| Crystal | Space group | System | Method | Result | lab value |
|---|---|---|---|---|---|
| La2ScInO6 | R-3 | on the lattice of La2AlInO6 | DFT-PBEsol | computed smallest direct gap 4.509 eV | - |
| Nb3Cu2N | P4132 | - | DFT-r2SCAN | mean Bader basin volume (Nb) 14.2 Å³; mean Bader basin volume (Cu) 14.6 Å³; mean Bader basin volume (N) 9.7 Å³ | - |
| Co$_{2}$LiO$_{4}$ | P2/m, #10 | T/K = 600 | r2SCAN+U | frequency below which heat is carried (50%) 174 cm-1; frequency below which heat is carried (90%) 467 cm-1 | - |
| FeTiHf | Imma, #74 | - | DFT-r2SCAN | field gradient Vzz (Hf) 7.93 ×10²¹ V/m²; field gradient's asymmetry (Hf) 0.15; quadrupole coupling size (Hf) 646 MHz; highest NQR line (Hf) 138 MHz; field gradient Vzz (Ti) 1.55 ×10²¹ V/m²; field gradient's asymmetry (Ti) 0.94 | - |
| rock-salt sodium fluoride | - | - | DFT-r2SCAN | mean on site force constant (Na) 72 N/m; mean on site force constant (F) 71 N/m | - |
| Cr$_{2}$SiB$_{2}$ | Cmmm, #65 | - | DFT-r2SCAN | colour CIELAB (L*) 80; colour CIELAB (a*) -1; colour CIELAB (b*) 4; colour CIELAB (C*) 4 | - |
| La2Pt2O7 | Fd-3m | electrons | HSE06 + SOC | Seebeck coefficient at 600 K (doping 1e+18 per cm³) -631 μV/K; Seebeck coefficient at 600 K (doping 1e+19 per cm³) -434 μV/K; Seebeck coefficient at 600 K (doping 1e+20 per cm³) -241 μV/K; Seebeck coefficient at 600 K (doping 1e+21 per cm³) -87 μV/K | - |
| Ca2RuIrSi2 | P-4m2 | - | DFT-r2SCAN | interband ε2 (3 eV) 8.9; interband ε2 (5 eV) 6.4 | - |
| MoTeSe | R3m, #160 | - | r2SCAN + SOC | valence spin splitting 0.00 meV; conduction spin splitting 28 meV | - |
| GeS$_{2}$ (germanium(IV) sulfide) | P4$_{2}$/nmc, #137 | Si replacing Ge, 1 of 8 replaced | evGW@r2SCAN | computed widest gap near the Fermi level 3.124 eV; computed gap between filled and empty levels 3.124 eV | undoped GeS2 (amorphous): optical gap 3.07 eV (298 K, Tauc gap) |
| Ca2LuNbO6 | P21/c, no. 14 | conduction-band electrons | HSE06 + SOC | Seebeck coefficient at 600 K (doping 1e+18 per cm³) -692 μV/K; Seebeck coefficient at 600 K (doping 1e+19 per cm³) -496 μV/K; Seebeck coefficient at 600 K (doping 1e+20 per cm³) -310 μV/K; Seebeck coefficient at 600 K (doping 1e+21 per cm³) -158 μV/K | - |
| Co$_{5}$SbTe$_{2}$ | I4/mmm, #139 | - | rVV10 | computed band gap 0.00 eV | - |
| Pd$_{8}$Sc$_{2}$P | Immm, #71 | - | DFT-r2SCAN | plasma frequency 3.18 eV; rms Fermi velocity 4.19 ×10⁵ m/s; resistivity times mean free path 22.1 ×10⁻¹⁶ Ω m²; lowest plasma frequency 2.47 eV; highest plasma frequency 3.68 eV; resistivity times mean free path along best axis 16.6 ×10⁻¹⁶ Ω m² | - |
| C$_{15}$H$_{13}$F$_{2}$NO$_{4}$ | P$\bar{1}$, #2 | - | r2SCAN+rVV10 | mean Bader charge (C) 0.43 e; mean Bader charge (H) 0.07 e; mean Bader charge (O) -1.18 e; mean Bader charge (N) -1.31 e; mean Bader charge (F) -0.67 e | - |
| Eu$_{4}$Na$_{5}$Si$_{4}$O$_{16}$F | I$\bar{4}$, #82 | - | DFT-r2SCAN | bulk over shear modulus 2.25; longitudinal sound speed 5.81 km/s; transverse sound speed 3.07 km/s; mean sound speed 3.43 km/s; Debye temperature 440 K; minimum lattice thermal conductivity 1.2 W/(m K) | - |
| AlIn$_{3}$N$_{3}$Sb | P3m1, #156 | constrained to the In$_{3}$AlN$_{3}$As lattice | rMS-RPBEl | density of states within about 0.2 eV of the Fermi level 0.104 states/eV per atom | - |